compound  space group  case  method  remark  result
Sr7Mn4O12  P21/c  -  r2SCAN+U  -  single-crystal elastic constant C44 43.7 GPa; single-crystal elastic constant C55 56.5 GPa; single-crystal elastic constant C66 56.2 GPa; single-crystal elastic constant C15 -10.8 GPa; single-crystal elastic constant C25 4.8 GPa; single-crystal elastic constant C35 -9.8 GPa
Rb$_{2}$KCoH$_{6}$ (rubidium potassium cobalt hydride)  Fm$\bar{3}$m, cubic  -  r²SCAN  -  volume per atom 14.6 Å3/atom
TaW intermetallic  Imma, orthorhombic  -  r²SCAN  -  intrinsic resistivity at 300 K 8.3 μΩ cm
Ba3Y2WO9  Immm  -  r²SCAN  -  ΔE$_{hull}$ 13 meV atom⁻¹; crystal binding energy relative to isolated atoms 6.45 eV/atom; D$_{calc}$ 6.54 g/cm^3; formation energy with SOC -3.249 eV/atom
Hf$_{2}$Rh$_{6}$H (hafnium rhodium hydride)  Fm$\bar{3}$m, cubic  -  r²SCAN  -  D$_{calc}$ 13.29 g/cm^3; energy above the convex hull of competing phases -3 meV atom⁻¹; crystal binding energy relative to isolated atoms 6.05 eV/atom; density of states at the Fermi level 0.50 per eV per atom
LiAg$_{2}$PSe$_{4}$  I$\bar{4}$, tetragonal  -  r²SCAN  -  number of electrons in occupied 4d states per Ag atom 9.9; normalized first moment of the occupied Ag 4d projected density of states about the VBM -3.24 eV; number of electrons in occupied 3p states per P atom 2.9; number of electrons in occupied 4p states per Se atom 4.7; normalized first moment of the occupied Se 4p projected density of states about the VBM -2.68 eV
PdSbAs  Pmn2$_{1}$, orthorhombic  -  MS1  -  average DOS within approximately ±0.2 eV of the Fermi level 0.385 states/eV per atom
Sr$_{3}$Nb$_{2}$O$_{7}$ (strontium niobium oxide)  I4/mmm, tetragonal  -  r²SCAN  -  mean atoms-in-molecules (AIM) charge on Sr 1.60 e; mean atoms-in-molecules (AIM) charge on Nb 2.47 e; mean atoms-in-molecules (AIM) charge on O -1.39 e
Sr$_{2}$Bi$_{2}$O$_{2}$Te$_{3}$  C2/m, monoclinic  -  r²SCAN  -  magnetic moment per atom 0.00 μ_B/atom
Cu$_{5}$Sb (copper antimonide)  Cmmm, orthorhombic  -  r²SCAN  -  single-crystal elastic constant C11 181 GPa; single-crystal elastic constant C12 114 GPa; single-crystal elastic constant C13 103 GPa; single-crystal elastic constant C22 156 GPa; single-crystal elastic constant C23 113 GPa; single-crystal elastic constant C33 180 GPa
rock-salt rubidium hydride  -  -  r2SCAN + spin-orbit coupling  -  hole-band spin splitting 0.00 meV; valence-band linear Rashba/Dresselhaus spin-splitting coefficient 0.00 eV Å; conduction band spin-splitting energy 0.00 meV; spin-splitting parameter α of the conduction band 0.00 eV Å
PdHf$_{2}$O$_{5}$ (palladium hafnium oxide)  C2, monoclinic  -  r²SCAN  -  magnetic moment per atom 0.00 μ_B/atom
MgCr2O2(PO4)2  P1  -  r2SCAN+U  -  d ln μ/d ln V of the magnetic moment μ 0.37; K 119 GPa
wurtzite magnesium selenide  -  substitutional Re on the Mg site, 1 in every 36 substituted  r2SCAN+D3(BJ)  doubtful: the run may have ended in a false, metastable or unconverged electronic or spin state  M$_{tot}$ per cell 1 Bohr magnetons; highest spin moment of any atom 0.582 Bohr magnetons
RbMgScCl$_{6}$ (rubidium magnesium scandium chloride)  P312, trigonal  -  HSE06+BSE  -  binding energy of the lowest zero-momentum exciton 1.969 eV; lowest bright exciton energy 4.062 eV; refractive index at 589 nm including excitonic effects 1.799
Ga$_{7}$Sb$_{5}$As$_{2}$  R3m, rhombohedral  -  r2SCAN+D3(BJ)+SOC  -  calculated band-gap energy 0.00 eV